| Crystal | Space group | Theory | Result |
|---|---|---|---|
| Zn₄Cu₅Ta | P4/mmm, #123 | r²SCAN | unit cell volume (10 atoms) 129.0 Å³ |
| copper cobaltite | I4₁/amd, #141 | r²SCAN | unit cell volume (28 atoms) 256.8 Å³ |